| compound | symmetry | case | method | remark | result |
|---|---|---|---|---|---|
| Cr₂MoMn | R3̄m | - | AM05 | doubtful | density of states N(E) averaged over approximately EF ± 0.4 eV 1.382 states/eV per atom; spin polarization near EF 16.33 %; maximum spin magnetic moment on a single atom 1.188 μ_B |
| Cu3AsS4 | P-43m | Ir substituting for As, 1 in 4 | HISS | - | density of states N(E) averaged over approximately EF ± 0.4 eV 0.015 states/eV per atom |
| D019 Fe₃Ga | P6₃/mmc | silver replacing iron (Ag_Fe), doped with 8.33% silver | hybrid DFT (HSE06) | - | density of states N(E) averaged over approximately EF ± 0.4 eV 0.358 states/eV per atom; spin polarization near EF -34.54 %; total magnetic moment per cell 30.64 μ_B; maximum spin magnetic moment on a single atom 3.026 μ_B |
| Nb₇C₂N₅ | Immm | - | SCAN+rVV10 | - | density of states N(E) averaged over approximately EF ± 0.4 eV 0.412 states/eV per atom |